Cu3TaTe4 (space group P-43m)
functional: r²SCAN
r2SCAN-calculated ε$_{inf}$: 8.85

niobium disulphide (space group R$\bar{3}$m)
functional: HSE06+D3(BJ)
mean density of states in a window of roughly ±0.2 eV centred on E$_{F}$: 0.463 states/eV per atom
average v$_{F}$: 5.550 10⁵ m/s

Y$_{2}$O$_{2}$(O$_{2}$) (space group C2/m)
functional: r²SCAN
energy above the ground-state hull: 1 meV/atom
E$_{coh}$ per atom: 6.50 eV atom⁻¹
volumetric mass density: 5.20 g/cc

BaCaCuF7 (space group P21/c)
functional: r²SCAN
electric field gradient V$_{zz}$ at Ba: 7.67 ×10²¹ V/m²
electric field gradient asymmetry η at the barium nucleus: 0.30
magnitude of the Ba quadrupole coupling constant: 43.8 MHz
highest NQR transition frequency for Ba: 22.2 MHz
electric field gradient V$_{zz}$ at Ca: 3.23 ×10²¹ V/m²
electric field gradient asymmetry η at the calcium nucleus: 0.22

NaZn$_{2}$AlSe$_{4}$ (space group I$\bar{4}$2m)
functional: HSE
calculated smallest valence-to-conduction band separation at the same k-point: 2.71 eV
calculated E$_{g}$ (with SOC): 2.62 eV

IrPtSi$_{2}$ (space group Pmc2$_{1}$)
functional: HISS
calculated band gap: 0.0 eV

AgRuCl$_{6}$ (space group R$\bar{3}$)
functional: HSE
calculated band gap: 1.0 eV

NaCuZrSe$_{2}$S (space group Cmcm)
functional: r²SCAN
barycentre of the filled part of the S 3p band referenced to the valence band edge E$_{v}$: -3.79 eV

rock-salt ZrN (space group Fm-3m), +1.2% uniaxial strain along [001]
functional: HSE
mean density of states in a window of roughly ±0.2 eV centred on E$_{F}$: 0.281 states/eV per atom
average v$_{F}$: 11.84 10⁵ m/s
E$_{strained}$ − E$_{unstrained}$: 2.999 meV/atom
axial stress under uniaxial loading (tensile positive): 6.393 GPa

Bi$_{12}$SnO$_{20}$ (space group I23), negative charge carriers (e⁻)
functional: HSE06 + spin-orbit coupling
thermoelectric power (TEP) at 600 K with doping of 1e+18 per cubic centimetre: -630 uV/K
thermoelectric power (TEP) at 600 K with doping of 1e+19 per cubic centimetre: -433 uV/K
thermoelectric power (TEP) at 600 K with doping of 1e+20 per cubic centimetre: -240 uV/K
thermoelectric power (TEP) at 600 K with doping of 1e+21 per cubic centimetre: -77 uV/K

monoclinic HfSe$_{3}$(001)/c-BN(100) junction
functional: r2SCAN+rVV10 with HSE06 band edges
hole barrier from HfSe$_{3}$ into BN: 0.97 eV
electron barrier from BN into HfSe$_{3}$: -4.00 eV

hexagonal InGaO3 (space group P63/mmc), In on Ga's site, in the growth that favours it most
functional: r2SCAN with HSE06 band edges
formation energy E$_{f}$ of the defect with charge 0 for a Fermi level at the top of the valence band: 0.52 eV